Computed values

Q: What does PBE give for Hg replacing Ga in cubic GaAs (substituted fraction x = 1/16)?
A: The calculated E_gap (HOMO-LUMO) is 0.000 eV.

Task: estimate the PBE+D3 result for Pb replacing Ga in trigonal GaIn3N4 (P3m1, no. 156) (substituted fraction x = 1/4).
Answer: calculated E_gap (HOMO-LUMO) 0.000 eV

Q: What does PBE give for Mg replacing Al (site 1 of 2) in trigonal AlGa2Sb3 (P3m1, no. 156) (substituted fraction x = 1/6)?
A: The calculated E_gap (HOMO-LUMO) is 0.000 eV.

Q: What does vdW-DF2 give for Nb replacing Sn (site 1 of 4) in monoclinic Sn4S5Se3 (Pm, no. 6) (12.5% Nb-doped) (remark: doubtful: the moment doesn't fit the electron count, so bands are partly filled on this k-mesh)?
A: The calculated E_gap (HOMO-LUMO) is 0.000 eV.

Q: What does r2SCAN+rVV10 give for Al replacing Si (site 6 of 8) in trigonal SnSi2 (P3m1, no. 156) (substituted fraction x = 1/32)?
A: The calculated E_gap (HOMO-LUMO) is 0.000 eV.

Task: estimate the PBE result for N replacing O (4-fold site) in monoclinic Cu7InO4 (P2/m, no. 10) (substituted fraction x = 1/8).
Answer: calculated E_gap (HOMO-LUMO) 0.000 eV

Q: What does WC give for Ge replacing As (site 2 of 5) in trigonal Al2Ga4As5Sb (P3m1, no. 156) (substituted fraction x = 1/15)?
A: The calculated E_gap (HOMO-LUMO) is 0.000 eV.

Task: estimate the GFN1-xTB (tight binding) result for a neutral Ge interstitial in trigonal Ge3Si (P3m1, no. 156) (36-atom supercell).
Answer: calculated E_gap (HOMO-LUMO) 0.000 eV

Task: estimate the rev-vdW-DF2 result for tetragonal MoWO6 (P4mm, no. 99).
Answer: calculated E_gap (HOMO-LUMO) 0.130 eV

Q: What does HSEsol give for trigonal PbIn12Sr6As11 (P31m, no. 157) (remark: doubtful: the moment doesn't fit the electron count, so bands are partly filled on this k-mesh)?
A: The calculated E_gap (HOMO-LUMO) is 0.000 eV and the maximum local spin moment is 0.080 μ_B.

Q: What does PBE give for Ge substituting for P (site 2 of 2) in Lu4P2S3 (P-6m2) (1 in 6)?
A: The calculated E_gap (HOMO-LUMO) is 0.000 eV.

Q: What does rev-vdW-DF2 give for a neutral Cr interstitial in GeCrTe3 (R-3) (30-atom cell) (remark: doubtful: the moment doesn't fit the electron count, so bands are partly filled on this k-mesh)?
A: The calculated E_gap (HOMO-LUMO) is 0.000 eV.

Task: estimate the PBE result for Bi replacing Ti in monoclinic TiSrO3 (Pm, no. 6) (substituted fraction x = 1/6).
Answer: calculated E_gap (HOMO-LUMO) 0.000 eV

Task: estimate the PBEsol result for a neutral P interstitial in Al5PAs4 (R3m) (30-atom cell).
Answer: calculated E_gap (HOMO-LUMO) 0.000 eV